compound	symmetry	case	theory	remark	result
calcium platinum gold germanide Ca₂Pt₃AuGe₄	P4̄m2, No. 115	-	r²SCAN	-	absorption of a small sphere in water (400 to 700 nm) 29 μm²/μm³; absorption of a small sphere in water (700 to 1350 nm) 4.9 μm²/μm³
clinopyroxene MgGeO3	C2/c	interstitial H, in the growth that favours it most	r2SCAN with HSE06 band edges	-	formation energy with Fermi level at valence band top (charge +1) -2.07 eV; formation energy with Fermi level at valence band top (charge -1) 5.91 eV
Ag₂Co₃O₁₄P₄	P1̄, No. 2	-	HSE06	-	calculated least direct gap 3.78 eV
indium aluminum sulfide InAlS₃	P6₃/mmc, No. 194	(101̄0) in-plane biaxial strain of +2%	PBEsol	-	lattice constant c 15.51 Å; density 3.802 g/cm³; mean distance to the nearest neighbour 2.427 Å; shortest distance from S to its first shell of neighbours 2.261 Å; longest distance from S to its first shell of neighbours 2.679 Å; strain normal to the (10-10) plane -2.118 %
strontium palladium silicide Sr₂Pd₂Si	Fdd2, No. 43	-	r²SCAN	-	interband ε2 (0.5 eV) 48; interband ε2 (0.75 eV) 36; interband ε2 (1 eV) 40; interband ε2 (1.25 eV) 30; interband ε2 (1.5 eV) 23; interband ε2 (2 eV) 14
VPt3	Pm-3m	(100) surface, ending in VPt over 2 Pt and, on the other side, ending in 2 Pt over VPt	r²SCAN	-	mean surface energy 2.36 J/m²; mean tensile surface stress averaged over directions 2.5 N/m
amorphous SiO2/largely crystalline HfO2 with an oxide layer of 50% In and 50% Th	-	-	r2SCAN with HSE06's opening	a learned potential made the glass	calculated slab gap 4.358 eV
N₂OZr₂	P1, No. 1	Nᵢ center	r2SCAN with HSE06 band edges	further charges may be stable	emission width at 300 K (hole capture at charge 0) 0.56 eV
I-42d CdGeAs2(101) on Fm-3m Xe(110)	-	-	r2SCAN+rVV10	-	work of separation 0.144 J/m²; shortest distance across 3.47 Å; interface dipole 0.342 eV
yttrium iridium palladium silicide YIrPdSi₂	I4̄m2, No. 119	-	r²SCAN	-	plasma frequency 3.82 eV; rms Fermi velocity 4.57 ×10⁵ m/s; resistivity times mean free path 17.1 ×10⁻¹⁶ Ω m²; lowest plasma frequency 3.51 eV; highest plasma frequency 4.39 eV; resistivity times mean free path along best axis 15.1 ×10⁻¹⁶ Ω m²
intermetallic SrZn₃Ga	I4mm, No. 107	(110) biaxial strain, ε∥ = +1.5%, ε⊥ = 0	v2-sregTM	-	density of states within about 0.2 eV of the Fermi level 0.457 states/eV per atom
calcium indium nitride Ca₄In₂N	I4₁/amd, No. 141	-	r²SCAN	-	plasma energy 2.6 eV; root mean square Fermi speed 0.45 ×10⁶ m/s; coupling weighted logarithmic mean phonon energy 13 meV; coupling weighted root mean square phonon energy 18 meV; lambda times mean square phonon energy 72 meV²; phonon energy below which half of lambda lies 11 meV
intermetallic HfTa₅	Cmmm, No. 65	-	r²SCAN	-	energy of formation 0.07 eV/atom
Cr2MoVN4	P3m1	+0.8% biaxial strain in the (0001) plane	MACE-MPA-0 (machine-learned potential)	-	lowest optical phonon at the zone centre (negative if imaginary) 120.5 cm⁻¹
C₁₂H₁₂Br₂N₂Zn	P1̄, No. 2	-	r2SCAN+rVV10	-	electron mass (at 17° from [111]) 4.2 m_e; electron mass (at 28° from a) 6.8 m_e; electron mass (at 17° from [1−11]) 15 m_e
intermetallic YTa₆Sn₆	P6/mmm, No. 191	-	r²SCAN	-	plasma frequency 2.41 eV; rms Fermi velocity 5.25 ×10⁵ m/s; resistivity times mean free path 46.9 ×10⁻¹⁶ Ω m²; lowest plasma frequency 1.70 eV; highest plasma frequency 2.69 eV; resistivity times mean free path along best axis 38.4 ×10⁻¹⁶ Ω m²